Calculations on Bi3SCl7 (P3m1, trigonal) with HSE06 hybrid DFT yield a calculated band gap of 3.34 eV. With r2SCAN meta-GGA, we obtain for CsMn2F5 (I422, tetragonal) a net magnetic moment μ of 0.00 μB/atom. With SevenNet-0+D3(BJ) (machine-learned potential), we obtain for BaSrCa2F8 (P2/m, monoclinic) a bulk elastic modulus of 70 GPa. Calculations on Zr2Be4H3 (P-6m2, hexagonal) with GGA-PBE yield a mean atomic volume of 9.2 Å³/atom. With r²SCAN+rVV10, we obtain for AgIn2AsSe2 (R3m, rhombohedral) a net magnetic moment μ of 0.00 μB/atom. With DFT-LDA, we obtain for B1 ZrC a density of states within about 0.2 eV of the Fermi energy of 0.150 states/eV per atom and a mean carrier speed at the Fermi energy of 5.638 10⁵ m/s. With r2SCAN meta-GGA, we obtain for Ni2Al (P6422) a formation energy per atom of -0.41 eV per atom. With r²SCAN+rVV10, we obtain for La10Sn6ICl (P-31m) (remark: doubtful: it includes the strain energy of another functional's geometry) a formation energy referenced to the P63/mcm phases of La5Sn3I and La5Sn3Cl of 3.456 meV/atom. Calculations on B2 TiRu with r²SCAN+rVV10 yield a theoretical density of 8.65 g cm⁻³, a decomposition energy ΔEd (compound minus competing phases) of -287 meV/atom, a cohesive energy of 6.64 eV per atom and a DOS at the Fermi level of 0.22 per eV per atom. Calculations on AgNiF5 (C2/c, monoclinic) with r²SCAN+U yield a theoretical density of 4.71 g cm⁻³ and a decomposition energy ΔEd (compound minus competing phases) of 9 meV/atom. With r2SCAN meta-GGA, we obtain for Ba3(BO3)P (P63/mmc, hexagonal) a calculated band gap of 1.76 eV. With rev-vdW-DF2, we obtain for D022 TaAl3 a density of states within about 0.2 eV of the Fermi energy of 0.160 states/eV per atom and a mean carrier speed at the Fermi energy of 3.446 10⁵ m/s.